{"formula": "Sr2Nd4Y2Bi4O6Te", "sg": "I4/mmm, No. 139", "xc": "r2SCAN meta-GGA", "Young's modulus [GPa]": 73}
{"formula": "GaAl14Si (gallium aluminum silicide)", "sg": "Amm2, No. 38", "xc": "r2SCAN meta-GGA", "remark": "metallic, and in good metals electrons carry most of the heat", "bulk/shear modulus ratio": 2.86, "vl [km/s]": 6.48, "transverse sound velocity [km/s]": 3.16, "mean sound speed [km/s]": 3.55, "θD [K]": 421, "amorphous limit of the lattice thermal conductivity [W/(m K)]": 1.1}
{"formula": "CuCdGaS3 (copper cadmium gallium sulfide)", "sg": "Cm, No. 8", "case": "point defect Cu_Cd, under the most favorable growth conditions for the defect", "xc": "r2SCAN with HSE06 band edges", "formation energy with the Fermi level at midgap [eV]": -0.06}
{"formula": "Ca-Al compound Ca5Al", "sg": "Cmmm, No. 65", "xc": "r2SCAN meta-GGA", "number of 3p electrons per aluminum atom in filled states": 3.7, "occupied Al 3p band center relative to the Fermi level [eV]": -1.05}
{"formula": "Ta-Ag-Cu compound TaAg2Cu3", "sg": "P4mm, No. 99", "xc": "r2SCAN meta-GGA", "computed energy gap [eV]": 0.00}
{"formula": "Lu2In2GaN5", "sg": "R-3m", "xc": "r2SCAN meta-GGA", "static k value": 44.2}
{"formula": "Li2Sr12Mn4Ru3O27", "sg": "P3", "xc": "r2SCAN+U", "volume per atom [A^3/atom]": 13.3}
{"formula": "CsTlBeF4 (cesium thallium beryllium fluoride)", "sg": "P2_1/m, No. 11", "xc": "r2SCAN meta-GGA", "E above hull [meV per atom]": 15, "cohesion energy [eV/atom]": 4.40, "density [g/cc]": 5.49, "formation energy E_f calculated with spin–orbit coupling (SOC) [eV/atom]": -2.933}